H-type La2Si2O7 in P-1, +0.75% uniaxial strain along [010]; PBEsol; static dielectric constant ε0: 15.2
Sr₅P₈ in C2/m, Ge_P defect, 4i site at (0.45, 0, 0.34); r2SCAN+rVV10 with HSE06 band edges (remark: further charges may be stable); (+/-) level relative to the valence band maximum: 0.24 eV; (+/-) level's depth below the conduction band minimum: 1.63 eV
TlCuMnTe2Se in P21/m; r2SCAN+rVV10; Fermi-level DOS including spin-orbit effects: 0.37 per eV per atom
CeHg₄Pb in P6/mmm; r²SCAN; cohesive energy (E_coh): 1.75 eV atom⁻¹; D_calc: 12.38 g/cm^3; formation energy with SOC: -0.352 eV atom⁻¹
BiXeF₉ in P-1; HSE06; calculated Eg^dir: 3.86 eV; calculated Eg (with SOC): 3.93 eV; calculated spin-orbit-corrected direct band-gap energy: 3.93 eV
Y₃Ir₉Sn₃Si₂ in P-62m; r²SCAN; principal EFG component Vzz at the Y site: 1.15 ×10²¹ V/m²; principal EFG component Vzz at the Sn site: -2.84 ×10²¹ V/m²; ηQ(Sn): 0.80; principal EFG component Vzz at the Si site: -1.74 ×10²¹ V/m²; ηQ(Si): 0.00
SrNiCu4 in Cmmm; r²SCAN; heat of formation: -0.06 eV atom⁻¹
CsRb₂CdH₅ in I4/mcm, V_H defect, 4c position, (x, y, z) = (0, 0, 0); r2SCAN with HSE06 band edges (remark: further charges may be stable); (+/0) level relative to the valence band maximum: 2.56 eV; (+/0) level's depth below the conduction band minimum: 1.22 eV
MgFeF₄ in P-1; r2SCAN+U; C24: -20.5 GPa; C25: -1.3 GPa; C26: -8.7 GPa; C34: -11.7 GPa; C35: 3.9 GPa; C36: -13.4 GPa
MgZr₂Au in P4mm; r²SCAN; imaginary part of the dielectric constant due to interband transitions at 3 eV: 13; imaginary part of the dielectric constant due to interband transitions at 5 eV: 6.6
SrScCuTe3 in P21/m; optB88-vdW; hole conductivity effective mass (directional harmonic mean): 0.412 m_e
tetragonal Nb₅Ge₃(101)/hexagonal WC(11-20) interface; r2SCAN+rVV10; ideal work of separation (W_sep): 5.00 J m-2; shortest interatomic distance across the interface: 1.99 Å; work function difference (Nb₅Ge₃ minus WC): -1.02 eV